- orthorhombic IrCu (Pmmn): PBEsol conventional cell volume (4 atoms) 52.04 Å³
- tetragonal NbPt6Zn (P4/mmm): SevenNet-0 (machine-learned potential) conventional cell volume 125.8 Å³, number of atoms in the cell 8
- trigonal SnPAsO6 (P312): MACE-MPA-0 (machine-learned potential) conventional cell volume (9 atoms) 108.9 Å³, volume per atom 12.10 Å³
- orthorhombic Al4NSb3 (Cmmm): PET-OMat-S (machine-learned potential) conventional cell volume 310.7 Å³, number of atoms in the cell 16, volume per atom 19.42 Å³
- Ag2GeS3 (Cc): r2SCAN+rVV10 conventional cell volume (24 atoms) 504.2 Å³
- fluorite-type chromium(IV) oxide (Fm-3m): PBE0 conventional cell volume 100.8 Å³, number of atoms in the cell 12
- Ga3B4N6As (R3m): PBEsol conventional cell volume (hexagonal axes) 389.6 Å³, number of formula units Z 3
- triclinic C14H28CdN2O12S2 (P-1): r2SCAN+rVV10 conventional cell volume 550.5 Å³, number of atoms in the cell 59
- hexagonal Li2CdGe (P-6m2): r²SCAN conventional cell volume 74.65 Å³, number of atoms in the cell 4, volume per atom 18.66 Å³
- trigonal Zn2Fe2Tc2O9 (P-3c1): r²SCAN conventional cell volume (Z = 2) 314.4 Å³
- tetragonal tungsten silicide: PBEsol conventional cell volume 80.28 Å³, number of formula units Z 2
- Ni2GaAl (P63/mmc): PET-OMat-S (machine-learned potential) conventional cell volume 104.2 Å³, number of formula units Z 2, volume per atom 13.02 Å³